{"formula": "KMnSe₂O₈", "sg": "P-1, triclinic", "xc": "r2SCAN meta-GGA", "net moment m per formula unit [μB]": 0.00}
{"formula": "In₂AuSc₃", "sg": "P4/mmm, tetragonal", "xc": "r2SCAN meta-GGA", "magnetic moment [μB per formula unit]": 0.00}
{"formula": "AgCuMn2O4", "sg": "P-6m2", "xc": "HSE06 hybrid DFT", "remark": "not the ground state", "total magnetic moment [μB/formula unit]": 8.0}
{"formula": "In₁₆CrTi₄₇", "sg": "Cm, monoclinic", "xc": "r2SCAN meta-GGA", "magnetic moment per formula unit [μB]": 2.07}
{"formula": "KBeAs", "sg": "P63/mmc", "xc": "r2SCAN+rVV10", "total spin moment [μB/formula unit]": 0.00}
{"formula": "Ce2O2S", "sg": "P-3m1", "xc": "DFT (PBEsol)", "total spin moment per formula unit [μB]": 1.99}
{"formula": "CrSiTe₃", "sg": "R-3, rhombohedral", "xc": "PBE+D3(BJ)", "total magnetic moment per formula unit [μB]": 3.0}
{"formula": "LaBi2", "sg": "Cmcm", "xc": "r2SCAN+rVV10", "net moment per formula unit [μB]": 0.00}
{"formula": "Al₆Cu₂Ir₅Co", "sg": "Pm, monoclinic", "xc": "DFT (PBEsol)", "remark": "another spin order may be lower", "total spin moment per formula unit [μB]": 0.59}
{"formula": "SiC", "sg": "Pa-3, cubic", "xc": "r2SCAN meta-GGA", "net moment per formula unit [μB]": 0.00}
{"formula": "CsScReIr4As2", "sg": "P4/mmm", "xc": "r2SCAN meta-GGA", "magnetic moment [μB per formula unit]": 0.00}
{"formula": "CoRu₃", "sg": "Imm2, orthorhombic", "xc": "DFT-LDA", "magnetic moment [μB/formula unit]": 0.00}